Ta3Ga [Pm-3n] by PET-OMat-S (machine-learned potential) -> volume of the unit cell (Z = 2) 140.5 Å³
LiBeP [P4/nmm] by PBEsol+D3(BJ) -> conventional cell volume 72.55 Å³, number of atoms in the cell 6, volume per atom 12.09 Å³